Simulation summary

Crystal  Space group  Theory  Average distance between La and its 4 nearest neighbours [angstrom]  Average distance between Y and its 4 nearest neighbours [angstrom]
La2YGa3N6  C2, no. 5  HSE06 hybrid DFT  2.485  2.339